First-principles data

AgNaSb2 (#19) by r2SCAN's bands fitted to HSE06's (with spin-orbit coupling) => band gap used in the calculation (HSE06 with spin-orbit coupling) 0.31 eV